formula, space group, theory, result
Ag8SF6, #148, r²SCAN, cell volume (hexagonal axes) 716.3 Å³; number of atoms in the cell 45
Cd2SeS, #115, PET-OMat-S (machine-learned potential), cell volume 111.9 Å³; number of formula units Z 1
Sn2Hf4SiGeO16, #115, GGA-PBEsol, cell volume 290.5 Å³; number of formula units Z 1
Ba3CaGe2O9, P-3m1, GGA-PBEsol, cell volume 201.8 Å³; number of formula units Z 1
Ir7Si, #225, r²SCAN, cell volume (32 atoms) 447.7 Å³
AlGa15Ir24La8, #35, r²SCAN, cell volume 1694 Å³; number of formula units Z 2
Ag2Ga2Se3Te, P3m1, LDA, cell volume (8 atoms) 180.5 Å³
chromium orthoniobate, #44, SevenNet-0 (machine-learned potential), cell volume 223.8 Å³; number of atoms in the cell 12